Computed values

We ran PET-OMAD-S (machine-learned potential) on pyrargyrite (silver thioantimonite) and found that its cell volume V (hexagonal axes, Z = 6) is 893.9 Å³. When Al2BaSiSe6 [P1, #1] is calculated with MACE-MPA-0 (machine-learned potential), the cell volume V (10 atoms) is 276.1 Å³. When WTiC [P3m1, #156] is calculated with PET-MAD-S 1.6 (machine-learned potential), the cell volume V (3 atoms) is 37.34 Å³. We ran SG4 on Pt4Nb3 [I4/mmm, #139] and found that its cell volume V is 226.9 Å³ and its number of atoms in the cell is 14. We ran PET-OMat-S (machine-learned potential) on Sn2Ag2Ba3 [C2/m, #12] and found that its volume of the conventional unit cell is 511.5 Å³ and its number of atoms in the cell is 14. When TiSe2 (titanium diselenide) [Pbcn, #60] is calculated with rMS-RPBEl, the conventional cell volume is 268.9 Å³ and the number of formula units Z is 4. We ran MS2 on half-Heusler BiCoHf and found that its unit cell volume (Z = 4) is 227.4 Å³ and its volume per atom is 18.95 Å³. We ran r²SCAN+rVV10 on Sn2InTe2I [Cmcm, #63] and found that its unit cell volume is 794.2 Å³ and its number of formula units Z is 4.